DFT (r2SCAN) gives Y2CaS3 (space group Immm, no. 71) an electric field gradient V_zz at Ca of -0.41 ×10²¹ V/m², an electric field gradient asymmetry η at the calcium nucleus of 0.17, an abs(C_Q) for Ca of 0.407 MHz, a highest zero-field quadrupole resonance frequency of the Ca nuclei of 0.087 MHz, an electric field gradient V_zz at Y of 0.76 ×10²¹ V/m² and an electric field gradient asymmetry η at the yttrium nucleus of 0.42.

DFT (r2SCAN) gives PdAg2F8 (space group C2/m, no. 12) an electric field gradient V_zz at Ag of 18.6 ×10²¹ V/m² and an electric field gradient asymmetry η at the silver nucleus of 0.10.

DFT (r2SCAN) predicts that Al3ZnPd2Hf3 (space group P-62m, no. 189) has an electric field gradient V_zz at Hf of -14.7 ×10²¹ V/m², an electric field gradient asymmetry η at the hafnium nucleus of 0.88, an abs(C_Q) for Hf of 1201 MHz, a highest zero-field quadrupole resonance frequency of the Hf nuclei of 236 MHz, an electric field gradient V_zz at Pd of 3.65 ×10²¹ V/m² and an electric field gradient asymmetry η at the palladium nucleus of 0.00.

DFT (r2SCAN) gives CdBa2Ge2O7 (space group P-421m, no. 113) an electric field gradient V_zz at Ba of -10.8 ×10²¹ V/m², an electric field gradient asymmetry η at the barium nucleus of 0.24, an abs(C_Q) for Ba of 61.7 MHz, a highest zero-field quadrupole resonance frequency of the Ba nuclei of 31.1 MHz, an electric field gradient V_zz at Cd of 6.83 ×10²¹ V/m² and an electric field gradient asymmetry η at the cadmium nucleus of 0.00.

DFT (r2SCAN) predicts that Pt4Ni4Co5 (space group I4/m, no. 87) has an electric field gradient V_zz at Ni of 1.32 ×10²¹ V/m², an electric field gradient asymmetry η at the nickel nucleus of 0.32, an abs(C_Q) for Ni of 5.18 MHz and a highest zero-field quadrupole resonance frequency of the Ni nuclei of 2.63 MHz.

DFT (r2SCAN) predicts that ZnFe3Nb2 (space group P63/mmc, no. 194) has an electric field gradient V_zz at Nb of 0.69 ×10²¹ V/m², an electric field gradient asymmetry η at the niobium nucleus of 0.00, an abs(C_Q) for Nb of 5.35 MHz, a highest zero-field quadrupole resonance frequency of the Nb nuclei of 0.891 MHz, an electric field gradient V_zz at Fe of -4.39 ×10²¹ V/m² and an electric field gradient asymmetry η at the iron nucleus of 0.28.

DFT (r2SCAN) gives RhYbF6 (space group Fm-3m, no. 225) an electric field gradient V_zz at Rh of 0.86 ×10²¹ V/m², an electric field gradient asymmetry η at the rhodium nucleus of 0.00, an electric field gradient V_zz at F of 15.9 ×10²¹ V/m² and an electric field gradient asymmetry η at the fluorine nucleus of 0.03.

r2SCAN+rVV10 predicts that VAg2Se4 (space group P-42m, no. 111) has an electric field gradient V_zz at Ag of -5.26 ×10²¹ V/m², an electric field gradient asymmetry η at the silver nucleus of 0.14, an electric field gradient V_zz at V of -3.65 ×10²¹ V/m², an electric field gradient asymmetry η at the vanadium nucleus of 0.00, an abs(C_Q) for V of 4.59 MHz and a highest zero-field quadrupole resonance frequency of the V nuclei of 0.984 MHz.

DFT (r2SCAN) predicts that KNdPdO3 (space group C2/m) has an electric field gradient V_zz at K of -0.97 ×10²¹ V/m², an electric field gradient asymmetry η at the potassium nucleus of 0.25, an abs(C_Q) for K of 1.42 MHz and a highest zero-field quadrupole resonance frequency of the K nuclei of 0.717 MHz.

DFT (r2SCAN) gives SrIr3Sn2 (space group P6/mmm) an electric field gradient V_zz at Sr of 1.04 ×10²¹ V/m², an electric field gradient asymmetry η at the strontium nucleus of 0.00, an abs(C_Q) for Sr of 7.67 MHz, a highest zero-field quadrupole resonance frequency of the Sr nuclei of 1.28 MHz, an electric field gradient V_zz at Sn of -15.4 ×10²¹ V/m² and an electric field gradient asymmetry η at the tin nucleus of 0.00.

DFT (r2SCAN) gives CaScGa2Al2 (space group P-3m1) an electric field gradient V_zz at Al of 2.36 ×10²¹ V/m², an electric field gradient asymmetry η at the aluminum nucleus of 0.00, an abs(C_Q) for Al of 8.35 MHz and a highest zero-field quadrupole resonance frequency of the Al nuclei of 2.51 MHz.

DFT (r2SCAN) predicts that ordered In0.5Ga0.5AlO3 (space group C2/c, no. 15) has an electric field gradient V_zz at In of 11.6 ×10²¹ V/m², an electric field gradient asymmetry η at the indium nucleus of 0.59, an abs(C_Q) for In of 216 MHz, a highest zero-field quadrupole resonance frequency of the In nuclei of 34.9 MHz, an electric field gradient V_zz at Ga of -10.4 ×10²¹ V/m² and an electric field gradient asymmetry η at the gallium nucleus of 0.04.

r2SCAN+rVV10 predicts that C19H12O2S2 (space group C2/c) has an electric field gradient V_zz at O of -16.5 ×10²¹ V/m², an electric field gradient asymmetry η at the oxygen nucleus of 0.05, an abs(C_Q) for O of 10.2 MHz, a highest zero-field quadrupole resonance frequency of the O nuclei of 3.06 MHz, an electric field gradient V_zz at S of 16.6 ×10²¹ V/m² and an electric field gradient asymmetry η at the sulfur nucleus of 0.72.

DFT (r2SCAN) predicts that Nd4Si3S12 (space group R3c, no. 161) has an electric field gradient V_zz at Si of 1.97 ×10²¹ V/m² and an electric field gradient asymmetry η at the silicon nucleus of 0.79.

DFT (r2SCAN) predicts that YMnC2 (space group P63/mmc) has an electric field gradient V_zz at C of -1.34 ×10²¹ V/m² and an electric field gradient asymmetry η at the carbon nucleus of 0.00.

DFT (r2SCAN) gives CaMg2Au2 (space group I4/mmm) an electric field gradient V_zz at Ca of 1.70 ×10²¹ V/m², an electric field gradient asymmetry η at the calcium nucleus of 0.00, an abs(C_Q) for Ca of 1.67 MHz, a highest zero-field quadrupole resonance frequency of the Ca nuclei of 0.358 MHz and an electric field gradient V_zz at Mg of 0.04 ×10²¹ V/m².